Calculated properties

Crystal, Symmetry, Case, Functional, Remark, Result
Sn₃S₄, "C2/m, No. 12", electrons in the conduction band, HSE06 + SOC, -, S at carrier concentration 1e+18 cm⁻³ and T = 900 K -421 μV K⁻¹; S at carrier concentration 1e+19 cm⁻³ and T = 900 K -331 μV K⁻¹; S at carrier concentration 1e+20 cm⁻³ and T = 900 K -186 μV K⁻¹; S at carrier concentration 1e+21 cm⁻³ and T = 900 K -119 μV K⁻¹
Ca₂Au₂Zn, "Immm, No. 71", -, r2SCAN, -, real part of the dielectric constant at a wavelength of 633 nm -15; ε_2 at 633 nm 7.6
ZnSiO3, C2/m, -, mBEEF, -, computed E_g (direct) 3.653 eV
ordered Sn₀.₂₅Si₀.₇₅, "I4̄2d, No. 122", -, revPBE0, -, computed band gap 1.73 eV
lutetium oxide bromide, "P4/nmm, No. 129", holes, HSE06 + SOC, -, peak relaxation-time-normalized power factor at 300 K 8.2 ×10¹⁰ W/(m K² s); peak relaxation-time-normalized power factor at 600 K 23 ×10¹⁰ W/(m K² s); peak relaxation-time-normalized power factor at 900 K 38 ×10¹⁰ W/(m K² s)
YAgSSe, "Cmm2, No. 35", -, PBEsol, -, lowest optical phonon frequency at Γ (imaginary shown as negative) 42.35 cm⁻¹
C16H16BFeP, P-1, -, r²SCAN+rVV10 shifted to the HSE06 gap, -, refractive index n (λ → ∞) 1.81; ε_inf 3.26; refractive index n (λ = 589 nm) 1.84; long-wavelength birefringence 0.171; birefringence Δn at 589 nm 0.197; Abbe number 31
Ta₈Ru₃Zn, "P4/mmm, No. 123", at 8 GPa, r²SCAN+SOC, -, computed band gap 0.00 eV
Ca₄HgCl₈, "C2/m, No. 12", -, r²SCAN+rVV10, -, distance between the nearest calcium and chlorine atoms 2.71 Å; distance between the nearest mercury and chlorine atoms 3.73 Å
Mg₂Rh₃Ge₂, "R3m, No. 160", -, r2SCAN, -, volume-specific absorption cross-section σ_abs/V of a small sphere in H₂O (400–700 nm) 22 μm²/μm³; volume-specific absorption cross-section σ_abs/V of a small sphere in H₂O (700–1350 nm) 6.8 μm²/μm³
CaMg₂As₂, "P3̄m1, No. 164", cobalt dopant on a magnesium site (Co(Mg)), r²SCAN with HSE06 band edges, -, zero-phonon transition energy for hole capture by the q = -1 defect 1.17 eV; lattice relaxation energy for hole capture by the -1 charge state 0.24 eV; mean phonon energy E_ph for capture of a hole by the -1 charge state 27 meV; lower bound on the HR factor for hole capture at charge -1 9.0; classical energy barrier for hole capture by multiphonon emission at charge -1 0.88 eV; peak photon energy emitted if hole capture by the -1 charge state is radiative 0.93 eV
C₃H₉Li₂NO₇S, "P1̄, No. 2", electrons in the conduction band, HSE06 + SOC, "The electrons are so heavy that they may hop rather than move in bands, which the calculation assumes", peak relaxation-time-normalized power factor at 300 K 3.1 ×10¹⁰ W/(m K² s); peak relaxation-time-normalized power factor at 600 K 2.6 ×10¹⁰ W/(m K² s); peak relaxation-time-normalized power factor at 900 K 2.3 ×10¹⁰ W/(m K² s)